DFT results

crystal	space group	theory	result
B7P2Bi3Sb2	R3m	PBEsol0	cell volume (hexagonal axes, Z = 3) 699.6 Å³
O4 Si1 Sn1	#65	rigid-ion Morse (force field)	cell volume 121.0 Å³; number of formula units Z 2
Fe1 N1	#221	DFT (r2SCAN)	unit cell volume 55.20 Å³; number of formula units Z 3
F6 Fe1 Fr2 Na1	#225	r²SCAN+U	cell volume V 698.0 Å³; number of formula units Z 4
C2 Ge3 Si1	#194	SevenNet-l3i5 (machine-learned potential)	conventional cell volume 158.7 Å³; number of formula units Z 2
Ti2Co	I4/mmm	EAM (force field)	unit cell volume 92.25 Å³; number of atoms in the cell 6; volume per atom 15.38 Å³
Pt4 Sn1 Sr1	#216	BEEF-vdW	unit-cell volume 477.8 Å³; number of atoms in the cell 24
Mo2 O2 S6 V1 W1	#8	PBE+D3(BJ)	volume of the conventional unit cell (24 atoms) 387.0 Å³; volume per atom 16.13 Å³